First-principles data

## Hf2VCN2 (#156)
DFT (r2SCAN) results
bulk modulus B0: 253 GPa